Calculated properties

beryllium zinc sulfide BeZnS2 (P-4m2) | PBEsol | cell volume V (Z = 1) 66.40 Å³
zinc-blende ZnTe | WC | cell volume V (8 atoms) 222.3 Å³ | volume per atom 27.79 Å³